Calculated properties

Task: estimate the r²SCAN+rVV10 shifted to the HSE06 gap result for monoclinic Cs$_2$Ag$_2$Ni(SCN)$_6$·2H$_2$O (P2$_1$/c, No. 14).
Answer: long-wavelength refractive index 1.85, ion-clamped dielectric constant 3.42, real part of the complex refractive index at 589 nm 1.89, birefringence Δn at long wavelengths 0.273, birefringence at a wavelength of 589 nm 0.296 and reciprocal dispersive power 31

Task: estimate the r²SCAN+rVV10 shifted to the HSE06 gap result for rhombohedral Sn$_2$SeCl$_2$ (R$\bar{3}$m, No. 166).
Answer: long-wavelength refractive index 2.93, ion-clamped dielectric constant 8.58, real part of the complex refractive index at 589 nm 3.47, birefringence Δn at long wavelengths 0.151, birefringence at a wavelength of 589 nm 0.262 and threshold energy for direct absorption of 1 per micrometer 1.97 eV

Task: estimate the r²SCAN+rVV10 shifted to the HSE06 gap result for rhombohedral C$_8$H$_{18}$F$_6$O$_6$P$_2$S$_2$ (R$\bar{3}$m, No. 166).
Answer: long-wavelength refractive index 1.57, ion-clamped dielectric constant 2.46, real part of the complex refractive index at 589 nm 1.58, birefringence Δn at long wavelengths 0.016, birefringence at a wavelength of 589 nm 0.015 and reciprocal dispersive power 68

Q: What does r²SCAN shifted to the HSE06 gap give for rhombohedral ZnMn$_3$Cr$_8$S$_{16}$ (R3m, No. 160)?
A: The long-wavelength refractive index is 2.78, the ion-clamped dielectric constant is 7.71, the real part of the complex refractive index at 589 nm is 3.12, the birefringence Δn at long wavelengths is 0.000, the birefringence at a wavelength of 589 nm is 0.002 and the threshold energy for direct absorption of 1 per micrometer is 2.39 eV.

Q: What does r²SCAN+U+rVV10 shifted to the HSE06 gap give for FeH10C8O12 (P-1)?
A: The long-wavelength refractive index is 1.84, the ion-clamped dielectric constant is 3.37, the real part of the complex refractive index at 589 nm is 1.92, the birefringence Δn at long wavelengths is 0.546, the birefringence at a wavelength of 589 nm is 0.664 and the reciprocal dispersive power is 11.

Q: What does r²SCAN+rVV10 shifted to the HSE06 gap give for Al2 Br8 Ga1 In1 (P3̄m1)?
A: The long-wavelength refractive index is 1.82, the ion-clamped dielectric constant is 3.32, the real part of the complex refractive index at 589 nm is 1.88, the birefringence Δn at long wavelengths is 0.073, the birefringence at a wavelength of 589 nm is 0.084 and the reciprocal dispersive power is 19.

Q: What does r²SCAN+rVV10 shifted to the HSE06 gap give for Na3Y2ScSe6 (C2/m)?
A: The long-wavelength refractive index is 2.39, the ion-clamped dielectric constant is 5.72, the real part of the complex refractive index at 589 nm is 2.56, the birefringence Δn at long wavelengths is 0.141, the birefringence at a wavelength of 589 nm is 0.199 and the threshold energy for direct absorption of 1 per micrometer is 3.32 eV.

Task: estimate the r²SCAN+rVV10 shifted to the HSE06 gap result for monoclinic Rb$_5$TlI$_6$ (C2/m, No. 12).
Answer: long-wavelength refractive index 1.80, ion-clamped dielectric constant 3.23, real part of the complex refractive index at 589 nm 1.85, birefringence Δn at long wavelengths 0.001, birefringence at a wavelength of 589 nm 0.001 and reciprocal dispersive power 21

Q: What does r²SCAN shifted to the HSE06 gap give for tetragonal CuZnSi$_4$O$_{10}$ (P4/ncc, No. 130)?
A: The long-wavelength refractive index is 1.62, the ion-clamped dielectric constant is 2.64, the real part of the complex refractive index at 589 nm is 1.64, the birefringence Δn at long wavelengths is 0.045, the birefringence at a wavelength of 589 nm is 0.052 and the reciprocal dispersive power is 58.

Task: estimate the r²SCAN shifted to the HSE06 gap result for orthorhombic GdC$_6$N$_9$ (Cmcm, No. 63).
Answer: long-wavelength refractive index 1.81, ion-clamped dielectric constant 3.27, real part of the complex refractive index at 589 nm 1.85, birefringence Δn at long wavelengths 0.601, birefringence at a wavelength of 589 nm 0.650 and reciprocal dispersive power 30

Task: estimate the r²SCAN shifted to the HSE06 gap result for LiSr2Nb3O10 (C2).
Answer: long-wavelength refractive index 2.06, ion-clamped dielectric constant 4.26, real part of the complex refractive index at 589 nm 2.12, birefringence Δn at long wavelengths 0.046, birefringence at a wavelength of 589 nm 0.038 and reciprocal dispersive power 25

Task: estimate the r²SCAN+rVV10 shifted to the HSE06 gap result for trigonal CaMg$_2$BiP (P3m1, No. 156).
Answer: long-wavelength refractive index 3.04, ion-clamped dielectric constant 9.22, real part of the complex refractive index at 589 nm 3.82, birefringence Δn at long wavelengths 0.089, birefringence at a wavelength of 589 nm 0.155 and threshold energy for direct absorption of 1 per micrometer 1.82 eV

Q: What does r²SCAN shifted to the HSE06 gap give for monoclinic Ru(TeO$_3$)$_2$ (P2$_1$/c, No. 14)?
A: The long-wavelength refractive index is 2.15, the ion-clamped dielectric constant is 4.62, the real part of the complex refractive index at 589 nm is 2.39, the birefringence Δn at long wavelengths is 0.132, the birefringence at a wavelength of 589 nm is 0.092 and the threshold energy for direct absorption of 1 per micrometer is 2.14 eV.

Task: estimate the r²SCAN+rVV10 shifted to the HSE06 gap result for triclinic C$_{12}$H$_{17}$NOZn (P$\bar{1}$, No. 2).
Answer: long-wavelength refractive index 1.84, ion-clamped dielectric constant 3.39, real part of the complex refractive index at 589 nm 1.96, birefringence Δn at long wavelengths 0.487, birefringence at a wavelength of 589 nm 0.668 and reciprocal dispersive power 6.4

Task: estimate the r²SCAN+U shifted to the HSE06 gap result for triclinic SrV(BO$_3$)$_2$ (P$\bar{1}$, No. 2).
Answer: long-wavelength refractive index 1.90, ion-clamped dielectric constant 3.60, real part of the complex refractive index at 589 nm 1.95, birefringence Δn at long wavelengths 0.222, birefringence at a wavelength of 589 nm 0.256 and reciprocal dispersive power 23

Task: estimate the r²SCAN shifted to the HSE06 gap result for monoclinic CdSeO$_4$·H$_2$O (P2$_1$/c, No. 14).
Answer: long-wavelength refractive index 1.72, ion-clamped dielectric constant 2.97, real part of the complex refractive index at 589 nm 1.74, birefringence Δn at long wavelengths 0.068, birefringence at a wavelength of 589 nm 0.069 and reciprocal dispersive power 48

Task: estimate the r²SCAN+rVV10 shifted to the HSE06 gap result for trigonal CsDyGeBr$_6$ (P312, No. 149).
Answer: long-wavelength refractive index 1.87, ion-clamped dielectric constant 3.51, real part of the complex refractive index at 589 nm 1.94, birefringence Δn at long wavelengths 0.036, birefringence at a wavelength of 589 nm 0.049 and reciprocal dispersive power 18

Task: estimate the r²SCAN+U shifted to the HSE06 gap result for MnInWO6 (P42nm).
Answer: long-wavelength refractive index 2.29, ion-clamped dielectric constant 5.24, real part of the complex refractive index at 589 nm 2.47, birefringence Δn at long wavelengths 0.210, birefringence at a wavelength of 589 nm 0.303 and threshold energy for direct absorption of 1 per micrometer 2.39 eV

Task: estimate the r²SCAN shifted to the HSE06 gap result for monoclinic Bi(IO$_3$)$_3$ (P2$_1$/c, No. 14).
Answer: long-wavelength refractive index 2.11, ion-clamped dielectric constant 4.46, real part of the complex refractive index at 589 nm 2.18, birefringence Δn at long wavelengths 0.107, birefringence at a wavelength of 589 nm 0.118 and reciprocal dispersive power 23

Q: What does r²SCAN shifted to the HSE06 gap give for Li3PmBi2S6 (C2/m)?
A: The long-wavelength refractive index is 2.79, the ion-clamped dielectric constant is 7.81, the real part of the complex refractive index at 589 nm is 3.06, the birefringence Δn at long wavelengths is 0.133, the birefringence at a wavelength of 589 nm is 0.182 and the reciprocal dispersive power is 8.4.

Q: What does r²SCAN shifted to the HSE06 gap give for trigonal Cs$_3$NaBe$_2$F$_8$ (P$\bar{3}$m1, No. 164)?
A: The long-wavelength refractive index is 1.46, the ion-clamped dielectric constant is 2.13, the real part of the complex refractive index at 589 nm is 1.47, the birefringence Δn at long wavelengths is 0.003, the birefringence at a wavelength of 589 nm is 0.003 and the reciprocal dispersive power is 97.

Q: What does r²SCAN shifted to the HSE06 gap give for monoclinic GaAl(PO$_4$)$_2$ (C2, No. 5)?
A: The long-wavelength refractive index is 1.51, the ion-clamped dielectric constant is 2.27, the real part of the complex refractive index at 589 nm is 1.52, the birefringence Δn at long wavelengths is 0.010, the birefringence at a wavelength of 589 nm is 0.010 and the reciprocal dispersive power is 82.

Q: What does r²SCAN shifted to the HSE06 gap give for rhombohedral AcGa$_3$(BO$_3$)$_4$ (R32, No. 155)?
A: The long-wavelength refractive index is 1.78, the ion-clamped dielectric constant is 3.18, the real part of the complex refractive index at 589 nm is 1.80, the birefringence Δn at long wavelengths is 0.060, the birefringence at a wavelength of 589 nm is 0.062 and the reciprocal dispersive power is 67.

Q: What does r²SCAN+U shifted to the HSE06 gap give for cubic Hg$_2$Mn$_2$SF$_6$ (Fd$\bar{3}$m, No. 227)?
A: The long-wavelength refractive index is 1.86, the ion-clamped dielectric constant is 3.44, the real part of the complex refractive index at 589 nm is 1.91, the threshold energy for direct absorption of 1 per micrometer is 3.19 eV, the calculated optical absorption onset relative to E$_g$ is 1.97 eV and the threshold energy for direct absorption of 10 per micrometer is 5.05 eV.

Q: What does r²SCAN+U shifted to the HSE06 gap give for triclinic Li$_3$WO$_4$ (P$\bar{1}$, No. 2)?
A: The long-wavelength refractive index is 2.24, the ion-clamped dielectric constant is 5.00, the real part of the complex refractive index at 589 nm is 2.48, the birefringence Δn at long wavelengths is 0.522, the birefringence at a wavelength of 589 nm is 0.868 and the threshold energy for direct absorption of 1 per micrometer is 2.12 eV.

Q: What does r²SCAN+rVV10 shifted to the HSE06 gap give for CsCrGeTe3 (P21/m)?
A: The long-wavelength refractive index is 3.30, the ion-clamped dielectric constant is 10.9, the real part of the complex refractive index at 589 nm is 3.18, the birefringence Δn at long wavelengths is 1.030, the birefringence at a wavelength of 589 nm is 0.640 and the threshold energy for direct absorption of 1 per micrometer is 1.06 eV.

Q: What does r²SCAN+rVV10 shifted to the HSE06 gap give for orthorhombic Cs$_2$Au$_2$TiTe$_4$ (C222, No. 21)?
A: The long-wavelength refractive index is 2.78, the ion-clamped dielectric constant is 7.71, the real part of the complex refractive index at 589 nm is 3.81, the birefringence Δn at long wavelengths is 0.138, the birefringence at a wavelength of 589 nm is 0.348 and the threshold energy for direct absorption of 1 per micrometer is 1.92 eV.

Task: estimate the r²SCAN+rVV10 shifted to the HSE06 gap result for monoclinic CsAsH (C2/m, No. 12).
Answer: long-wavelength refractive index 2.19, ion-clamped dielectric constant 4.81, real part of the complex refractive index at 589 nm 2.39, birefringence Δn at long wavelengths 0.265, birefringence at a wavelength of 589 nm 0.383 and threshold energy for direct absorption of 1 per micrometer 1.78 eV

Q: What does r²SCAN+rVV10 shifted to the HSE06 gap give for CaAu2F12 (P-4m2)?
A: The long-wavelength refractive index is 1.72, the ion-clamped dielectric constant is 2.94, the real part of the complex refractive index at 589 nm is 1.76, the birefringence Δn at long wavelengths is 0.005, the birefringence at a wavelength of 589 nm is 0.001 and the reciprocal dispersive power is 21.

Task: estimate the r²SCAN shifted to the HSE06 gap result for monoclinic LiBO$_2$.
Answer: long-wavelength refractive index 1.57, ion-clamped dielectric constant 2.45, real part of the complex refractive index at 589 nm 1.58, birefringence Δn at long wavelengths 0.120, birefringence at a wavelength of 589 nm 0.124 and reciprocal dispersive power 76

Task: estimate the r²SCAN shifted to the HSE06 gap result for monoclinic Hg$_6$Ge$_2$O$_7$ (C2/m, No. 12).
Answer: long-wavelength refractive index 2.30, ion-clamped dielectric constant 5.28, real part of the complex refractive index at 589 nm 2.46, birefringence Δn at long wavelengths 0.456, birefringence at a wavelength of 589 nm 0.554 and threshold energy for direct absorption of 1 per micrometer 2.87 eV

Q: What does r²SCAN shifted to the HSE06 gap give for Ba2Sc2O5 (Ima2)?
A: The long-wavelength refractive index is 1.94, the ion-clamped dielectric constant is 3.77, the real part of the complex refractive index at 589 nm is 1.98, the birefringence Δn at long wavelengths is 0.021, the birefringence at a wavelength of 589 nm is 0.023 and the reciprocal dispersive power is 34.